Ta8Pd [I4/mmm] was studied in PET-MAD-S 1.6 (machine-learned potential), where its lowest Γ-point phonon frequency excluding acoustic modes (imaginary reported as negative) equals 74.53 cm-1.
Mg3ZnSe4 [Amm2] (+1% biaxial strain in the (010) plane) was studied in GGA-PBEsol, where its lowest Γ-point phonon frequency excluding acoustic modes (imaginary reported as negative) equals 24.31 cm-1, its direction-averaged optical dielectric constant equals 5.090 and its orientationally averaged refractive index in the long-wavelength limit equals 2.256.